Measurements on HfCo2 (Fd-3m) find a = 6.918 Å (C15 Cu2Mg type). According to r2SCAN meta-GGA, C15 HfCo2 has a lattice constant a of 6.895 Å.

At the r2SCAN+rVV10 level, the thallium gadolinium iodide TlGdI4 [P-1] shows a spontaneous magnetization of 0.35 T.

At the r2SCAN meta-GGA level, Ca3LaMg4 [P4/mmm] shows a 3d-projected local density of states at the Fermi level per eV per calcium atom of 0.78, a 5d-projected local density of states at the Fermi level per eV per lanthanum atom of 1.25 and a 4f-projected local density of states at the Fermi level per eV per lanthanum atom of 0.13.

According to r2SCAN meta-GGA, Ca1 Hf1 O8 P2 [P-3m1] has a cohesive energy with SOC of 6.14 eV atom⁻¹.

According to r2SCAN+rVV10 with HSE06 band edges, Sr2ZnN2(001) (I4/mmm) with a GaP(100) (F-43m) overlayer has a valence band lineup (GaP measured from Sr2ZnN2) of -0.03 eV and a conduction band lineup (GaP measured from Sr2ZnN2) of 0.57 eV.

At the r2SCAN meta-GGA level, ZrMoZn4 [F-43m] shows a lowest q = 0 optical phonon frequency ν_opt (minus sign if imaginary) of 103.8 cm⁻¹.

At the r2SCAN meta-GGA level, CaLa2Ir9 intermetallic [R-3m] shows a ⟨q_Bader⟩(Ca) of 1.45 e, a ⟨q_Bader⟩(La) of 1.54 e and a ⟨q_Bader⟩(Ir) of -0.50 e.

According to r2SCAN meta-GGA, Ir2VGa intermetallic [P4/mmm] has an absolute value of the nuclear quadrupole coupling constant of gallium of 11.9 MHz and a Ga NQR frequency ν_NQR (highest line) of 5.96 MHz.